monoclinic ZnSnBr₄ (zinc tin bromide) (C2/c, #15); r2SCAN+rVV10; E_hull: 63 meV atom⁻¹; cohesive energy: 2.70 eV/atom; volumetric mass density: 4.40 g/cm^3; formation energy E_f calculated with spin–orbit coupling (SOC): -0.851 eV/atom
monoclinic C₈H₆N₂O (P2₁/c, #14); r2SCAN+rVV10; E_hull: 366 meV atom⁻¹; cohesive energy: 5.14 eV/atom; volumetric mass density: 1.44 g/cm^3
double perovskite Ba₂SmSbO₆; r2SCAN meta-GGA (remark: 4f levels left out); E_hull: 0.0 meV atom⁻¹; volumetric mass density: 6.86 g/cm^3; formation energy E_f calculated with spin–orbit coupling (SOC): -2.889 eV/atom; vs measured: density = 6.901 g/cm³
C14H20N2O2 (P21/c); r2SCAN+rVV10; E_hull: 185 meV atom⁻¹; cohesive energy: 4.62 eV/atom; volumetric mass density: 1.38 g/cm^3
monoclinic TlSr₂ScBr₈ (thallium strontium scandium bromide) (P2/m, #10); r2SCAN+rVV10; E_hull: 86 meV atom⁻¹; cohesive energy: 3.81 eV/atom; volumetric mass density: 4.19 g/cm^3; formation energy E_f calculated with spin–orbit coupling (SOC): -1.930 eV/atom
trigonal KNaRhF₆ (potassium sodium rhodium fluoride) (P312, #149); r2SCAN meta-GGA; E_hull: 21 meV atom⁻¹; cohesive energy: 3.80 eV/atom; volumetric mass density: 3.07 g/cm^3
monoclinic LiTeF₅ (Cc, #9); r2SCAN meta-GGA; E_hull: 7 meV atom⁻¹; cohesive energy: 3.69 eV/atom; volumetric mass density: 3.65 g/cm^3; formation energy E_f calculated with spin–orbit coupling (SOC): -2.507 eV/atom
rhombohedral Tl₂InGaCl₆ (thallium indium gallium chloride) (R3̄, #148); r2SCAN+rVV10; E_hull: 68 meV atom⁻¹; cohesive energy: 3.06 eV/atom; volumetric mass density: 4.71 g/cm^3; formation energy E_f calculated with spin–orbit coupling (SOC): -1.194 eV/atom
triclinic Ba₇Fe(BO₃)₆ (P1̄, #2); r2SCAN meta-GGA; E_hull: 15 meV atom⁻¹; cohesive energy: 6.20 eV/atom; volumetric mass density: 4.85 g/cm^3
rhombohedral LuOBr (R3̄m, #166); r2SCAN+rVV10; E_hull: 0.0 meV atom⁻¹; cohesive energy: 6.17 eV/atom; volumetric mass density: 7.63 g/cm^3
AsOCl (C2); r2SCAN+rVV10; E_hull: 0.0 meV atom⁻¹; cohesive energy: 3.54 eV/atom; volumetric mass density: 3.27 g/cm^3
monoclinic Li₂MnP₂O₇ (P2₁/c, #14); r2SCAN+U; E_hull: 0.0 meV atom⁻¹; volumetric mass density: 3.03 g/cm^3
CeYAc2O6 (P21/c); r2SCAN+U; E_hull: 25 meV atom⁻¹; volumetric mass density: 7.68 g/cm^3
monoclinic Cs₈In₂O₇ (cesium indium oxide) (P2₁/c, #14); r2SCAN+rVV10; E_hull: 0.0 meV atom⁻¹; cohesive energy: 3.39 eV/atom; volumetric mass density: 5.34 g/cm^3
monoclinic AuScS₂ (gold scandium sulfide) (C2/m, #12); r2SCAN meta-GGA; E_hull: 105 meV atom⁻¹; cohesive energy: 4.65 eV/atom; volumetric mass density: 5.68 g/cm^3; formation energy E_f calculated with spin–orbit coupling (SOC): -1.300 eV/atom
rhombohedral KUNb₆Cl₁₈ (potassium uranium niobium chloride) (R3, #146); r2SCAN+U; E_hull: 0.0 meV atom⁻¹; volumetric mass density: 3.67 g/cm^3
BiMg2SbO6 (R3); r2SCAN meta-GGA; E_hull: 48 meV atom⁻¹; cohesive energy: 4.59 eV/atom; volumetric mass density: 6.52 g/cm^3; formation energy E_f calculated with spin–orbit coupling (SOC): -2.003 eV/atom
K4La3InO8 (R-3m); r2SCAN meta-GGA; E_hull: 59 meV atom⁻¹; cohesive energy: 5.06 eV/atom; volumetric mass density: 4.82 g/cm^3
monoclinic AgHg₂Br₅ (silver mercury bromide) (Cm, #8); r2SCAN+rVV10; E_hull: 46 meV atom⁻¹; cohesive energy: 1.98 eV/atom; volumetric mass density: 6.41 g/cm^3; formation energy E_f calculated with spin–orbit coupling (SOC): -0.462 eV/atom
monoclinic Tl₂Pb₃ZrSe₆ (thallium lead zirconium selenide) (C2/m, #12); r2SCAN+rVV10; E_hull: 42 meV atom⁻¹; cohesive energy: 3.84 eV/atom; volumetric mass density: 7.74 g/cm^3; formation energy E_f calculated with spin–orbit coupling (SOC): -0.752 eV/atom
rhombohedral (S₈)₃(AsBr₃) (R3m, #160); r2SCAN+rVV10; E_hull: 1 meV atom⁻¹; cohesive energy: 2.97 eV/atom; volumetric mass density: 2.44 g/cm^3
rhombohedral Tl₂HfI₆ (thallium hafnium iodide) (R3̄, #148); r2SCAN+rVV10; E_hull: 17 meV atom⁻¹; cohesive energy: 3.15 eV/atom; volumetric mass density: 6.23 g/cm^3; formation energy E_f calculated with spin–orbit coupling (SOC): -0.865 eV/atom
orthorhombic TlCdScF₆ (thallium cadmium scandium fluoride) (Imma, #74); r2SCAN meta-GGA; E_hull: 56 meV atom⁻¹; cohesive energy: 4.50 eV/atom; volumetric mass density: 4.72 g/cm^3; formation energy E_f calculated with spin–orbit coupling (SOC): -3.089 eV/atom